First-principles data

amorphous Hf51Al36Zr13 oxide
functional: r2SCAN+rVV10
remark: a learned potential made the glass; this method failed its lab check; its conductivities tend to be low
Allen-Feldman thermal conductivity at 600 K: 1.05 W m⁻¹ K⁻¹

amorphous 34.2Al<sub>2</sub>O<sub>3</sub>–65.8CaO (mol%)
functional: r2SCAN+rVV10
remark: a learned potential made the glass; this method failed its lab check; its conductivities tend to be low
Allen-Feldman thermal conductivity at 100 K: 0.530 W m⁻¹ K⁻¹
Allen-Feldman thermal conductivity at 150 K: 0.746 W m⁻¹ K⁻¹
Allen-Feldman thermal conductivity at 200 K: 0.887 W m⁻¹ K⁻¹
Allen-Feldman thermal conductivity at 250 K: 0.981 W m⁻¹ K⁻¹
Allen-Feldman thermal conductivity at 400 K: 1.13 W m⁻¹ K⁻¹
Allen-Feldman thermal conductivity at 500 K: 1.17 W m⁻¹ K⁻¹